Calculated properties

[r2SCAN meta-GGA] BaRaSe2 [P4/mmm], 1 + 1 superlattice: E_f = -2.31 eV atom⁻¹
[MACE-MPA-0 (machine-learned potential)] Cd4Mg6TeS3Se6 [Pm]: E_f = -0.99 eV atom⁻¹
[r2SCAN meta-GGA] Sc4HfN5 [I4/mmm]: E_f = -2.17 eV atom⁻¹
[rev-vdW-DF2] Y2OS2 [P4/nmm] (remark: doubtful: it includes the strain energy of another functional's geometry): E_f = -2.76 eV atom⁻¹
[r2SCAN meta-GGA] TiRu4Ga3 [I4/mmm]: E_f = -0.54 eV atom⁻¹
[MS2] ZrIrSi [P-62m] (remark: doubtful: it includes the strain energy of another functional's geometry): E_f = -1.03 eV atom⁻¹
[r2SCAN+SOC] Ti2Ge [P4/nmm] (remark: doubtful: it includes the strain energy of another functional's geometry): E_f = -0.65 eV atom⁻¹
[r2SCAN meta-GGA] Nb4Rh [I4/m]: E_f = -0.22 eV atom⁻¹
[HSE06 hybrid DFT] Ag2CdSiSe4 [Pmn21]: E_f = -0.48 eV atom⁻¹
[r2SCAN meta-GGA] Ni3AuSn2 [P6/mmm], P6/mmm site ordering, fraction of unlike pairs = 33%: E_f = -0.11 eV atom⁻¹
[r2SCAN meta-GGA] CsRbMnF5 [Pmmm]: E_f = -3.04 eV atom⁻¹
[DFT-LDA] Ti6InGaN2 [Fm-3m]: E_f = -1.18 eV atom⁻¹
[PBEsol+D3(BJ)] ordered Mg0.5Cd0.25Zn0.25Se [P3m1]: E_f = -0.83 eV atom⁻¹
[r2SCAN meta-GGA] Ga6Al [P4/nbm]: E_f = 0.15 eV atom⁻¹
[r2SCAN meta-GGA] Na3AsSe3 [R3c]: E_f = -0.95 eV atom⁻¹
[r2SCAN+U] Co2VO5 [C2/c]: E_f = -1.70 eV atom⁻¹